Task: estimate the vdW-DF-C09 result for half-Heusler LiGaSi.
Answer: unit cell volume (12 atoms) 202.1 Å³ and volume per atom 16.84 Å³

Q: What does PBE+D3(BJ) give for 3C-silicon carbide?
A: The unit cell volume (8 atoms) is 82.77 Å³.

Task: estimate the HSE06 result for HfVGe2 (Imm2) (remark: doubtful: it relaxed to a cell whose proportions differ from the given one's by over 8%).
Answer: unit cell volume (8 atoms) 141.5 Å³

Q: What does PBEsol give for TaNbMn (Imma)?
A: The unit cell volume is 186.0 Å³ and the number of formula units Z is 4.